We ran DFT-r2SCAN on Na6HgF12 (R-3) and found that its unsigned on-site spin magnetic moment (Hg, w/ SOC) is 0.57 μB and its total spin moment (SOC included) is 3.97 μB per formula unit.
When holes in MgCd3Se4 (P-43m) is calculated with r²SCAN + spin-orbit coupling, the Seebeck coefficient at 900 K and a carrier concentration of 1e+18 cm⁻³ is 711 uV/K, the Seebeck coefficient at 900 K and a carrier concentration of 1e+19 cm⁻³ is 513 uV/K, the Seebeck coefficient at 900 K and a carrier concentration of 1e+20 cm⁻³ is 319 uV/K and the Seebeck coefficient at 900 K and a carrier concentration of 1e+21 cm⁻³ is 153 uV/K.
We ran DFT-r2SCAN on Ba3HoRu2O9 (P63/mmc) and found that its F_vib(50 K) is 54 meV atom⁻¹, its F_vib(100 K) is 52 meV atom⁻¹, its F_vib(200 K) is 38 meV atom⁻¹, its F_vib(298 K) is 17 meV atom⁻¹, its F_vib(600 K) is -88 meV atom⁻¹ and its F_vib(1000 K) is -284 meV atom⁻¹.
When Tl2CuI2Cl2 (I4/mmm) is calculated with r²SCAN+rVV10, the Cu–Cl nearest-neighbor distance is 2.47 Å, the Cu–I nearest-neighbor distance is 2.73 Å and the Tl–Cl nearest-neighbor distance is 3.28 Å.
We ran DFT-r2SCAN on LaRhIn (P-62m) and found that its average linear thermal expansion coefficient at 1000 K is 14.6 ppm/°C.
We ran r²SCAN + spin-orbit coupling on CoTiAs (Pnma, #62) (remark: The undoped crystal's own electrons and holes change the coefficient by 10 μV/K or more up to 10²¹ per cm³ at 300 K, up to 10²¹ at 600 K and up to 10²¹ at 900 K, and the second set's often at heavier doping and lower temperature too. Those values, of which some even have their sign reversed, hang on the overlap, and on giving electrons and holes the same relaxation time. r2SCAN can close a real gap. HSE06 gives these bands no gap) and found that its undoped thermopower at 300 K with ∇T along a is 39 uV/K, its undoped thermopower at 600 K with ∇T along a is 29 uV/K, its undoped thermopower at 900 K with ∇T along a is 17 uV/K, its undoped b-axis Seebeck coefficient at 300 K is -2 uV/K, its undoped b-axis Seebeck coefficient at 600 K is -13 uV/K and its undoped b-axis Seebeck coefficient at 900 K is -9 uV/K.
When NiBi6Sr5O12Br6 (Amm2, #38) is calculated with r²SCAN+rVV10, the bulk elastic modulus is 49 GPa.
We ran r²SCAN shifted to the HSE06 gap on zinc thiogallate (ZnGa2S4) (P-42m, #111) and found that its direct absorption onset at α = 1 μm⁻¹ is 3.24 eV, its calculated excess of the optical onset over the energy gap is 0.07 eV, its direct absorption onset at α = 10 μm⁻¹ is 4.19 eV, its α_dir(589 nm) is 0.00 per μm and its η_max of an ideal 0.5 μm thick solar cell (direct transitions only) is 2.5 %.
When electrons as charge carriers in ZnMgS2 (Cm, #8) is calculated with HSE06 + spin-orbit coupling, the Seebeck coefficient at 900 K and a carrier concentration of 1e+18 cm⁻³ is -454 uV/K, the Seebeck coefficient at 900 K and a carrier concentration of 1e+19 cm⁻³ is -260 uV/K and the Seebeck coefficient at 900 K and a carrier concentration of 1e+20 cm⁻³ is -101 uV/K.
When Ca3Te2Se (Immm, #71) is calculated with r²SCAN + spin-orbit coupling, the undoped conductivity σ along lattice vector a divided by scattering time τ at 900 K is 0.00016 ×10¹⁸ per Ω m s, the b-axis electrical conductivity per relaxation time σ/τ of the undoped material at 900 K is 0.00013 ×10¹⁸ per Ω m s and the intrinsic c-axis conductivity per unit relaxation time (σ_c/τ) at T = 900 K is 0.00012 ×10¹⁸ per Ω m s.
When Au6ZnIn (Fmmm) is calculated with DFT-r2SCAN, the ε″ (interband, 0.5 eV) is 74, the ε″ (interband, 0.75 eV) is 41, the ε″ (interband, 1 eV) is 21, the ε″ (interband, 1.25 eV) is 13, the ε″ (interband, 1.5 eV) is 8.7 and the ε″ (interband, 2 eV) is 6.3.
When Pnma TiB(001) on P4/nmm AcOBr(001) is calculated with r²SCAN+rVV10 (remark: this method failed a lab check: work of separation), the W_sep is 0.70 J m⁻².
We ran r²SCAN+rVV10 on In3Te (I4/mmm, #139) and found that its In 5s orbital occupancy per atom is 1.5, its normalized first moment of the occupied In 5s projected density of states about E_F is -4.29 eV, its In 5p orbital occupancy per atom is 1.5, its Te 5s orbital occupancy per atom is 1.8, its normalized first moment of the occupied Te 5s projected density of states about E_F is -11.15 eV and its Te 5p orbital occupancy per atom is 4.2.
When a tetragonal Gd2BiO2 (103)/orthorhombic niobium monoboride (010) junction is calculated with r²SCAN+rVV10, the W_sep is 2.51 J m⁻², the closest atomic contact across the interface is 2.01 Å and the contact potential difference Φ(Gd2BiO2) − Φ(NbB) is -0.53 eV.
When a neutral V-on-Ag antisite in Ag3VSe4 (P-43m) (32-atom cell, from the pure elements) is calculated with DFT (LDA) (remark: doubtful: it includes the strain energy of another functional's geometry), the energy of formation is -0.10 eV.
We ran DFT-r2SCAN on Fe3MnTa2 (R-3m, #166) and found that its elastic tensor component C11 is 361 GPa, its elastic tensor component C12 is 124 GPa, its elastic tensor component C13 is 98.6 GPa, its elastic tensor component C33 is 349 GPa, its elastic tensor component C44 is 108 GPa and its elastic tensor component C14 is 13.7 GPa.
We ran r²SCAN+rVV10 on Hf3CrSe8 (R-3m, #166) and found that its N(E_F) including spin-orbit coupling is 0.31 per eV per atom.
We ran DFT-r2SCAN on Al4Rh5Zr (P4/mmm, #123) and found that its ε″ (interband, 3 eV) is 12 and its ε″ (interband, 5 eV) is 7.5.
When CrLaCl2F4 (I4/mmm, #139) (opposite spins on successive (101) layers) is calculated with DFT-r2SCAN, the magnetic moment per atom is 0.00 μB per atom.
When K2NiZr2F12·6H2O (P21/c, #14) is calculated with r²SCAN+U, the magnetic moment per atom is 0.06 μB per atom.
We ran r²SCAN+rVV10 on Tc2NaO2Cl6 (Immm, #71) and found that its V/N is 19.5 Å3/atom.
We ran r²SCAN+rVV10 on PbSr4I4 (C2/m, #12) (T = 300 K) and found that its κ_lat (a axis) is 0.61 W m-1 K-1, its LTC along the b-axis is 1.3 W m-1 K-1 and its lattice thermal conductivity along [001] is 0.89 W m-1 K-1.
When AgLaSb (P63/mmc, #194) is calculated with r²SCAN+rVV10, the ratio of absorption cross-section to particle volume for a small sphere suspended in water at wavelengths of 400 to 700 nm is 12 μm²/μm³ and the ratio of absorption cross-section to particle volume for a small sphere suspended in water at wavelengths of 700 to 1350 nm is 3.0 μm²/μm³.
We ran DFT-r2SCAN on Lu3Cu4Si4 (Immm) and found that its bare Drude plasma energy is 3.31 eV, its lowest bare plasma energy over all polarisations is 2.55 eV, its first (lowest) plasmon energy is 16.59 eV, its solar energy absorption of an opaque layer is 50 %, its visible transmittance T_vis at a film thickness of 10 nm is 24 % and its hyperbolic window width is 0.00 eV.
We ran r²SCAN+U on Li2VF5·H2O (P-1, #2) and found that its m_h* normal to the ac plane is 18 m0.
We ran DFT-r2SCAN on double perovskite TaScBa2O6 (Fm-3m, #225) and found that its F_vib(50 K) is 56 meV atom⁻¹, its F_vib(100 K) is 54 meV atom⁻¹, its F_vib(200 K) is 42 meV atom⁻¹, its F_vib(298 K) is 22 meV atom⁻¹, its F_vib(600 K) is -78 meV atom⁻¹ and its F_vib(1000 K) is -267 meV atom⁻¹.
When FeCu6O8 (Fm-3m, #225) is calculated with DFT-HSE06, the calculated band gap E_g is 0.75 eV.
When a tetragonal lanthanum oxyfluoride (001)/cubic chromium nitride (100) junction is calculated with r²SCAN+rVV10, the W_sep is 1.16 J m⁻², the closest atomic contact across the interface is 1.99 Å and the interfacial dipole shift is 0.18 eV.
When C19H16ClNO3 (P21) is calculated with r²SCAN + spin-orbit coupling, the spin splitting ΔE_VB is 2 meV and the spin-splitting energy ΔE (CB) is 0.00 meV.
When Co24Fe5 (I-43m, #217) is calculated with DFT-r2SCAN, the elastic tensor component C11 is 342 GPa, the elastic tensor component C12 is 144 GPa and the elastic tensor component C44 is 56.6 GPa.
We ran DFT-PBEsol on Zn2GeSiN4 (Pm) and found that its V/N is 11.0 Å3/atom.
We ran DFT-PBEsol on GaBNP (P3m1) (-4.5% biaxial strain in the (10-10) plane, other dimensions held) and found that its strain-induced change in total energy is 75.63 meV atom⁻¹ and its average in-plane stress (σ_xx + σ_yy)/2 (tensile > 0) is -24.88 GPa.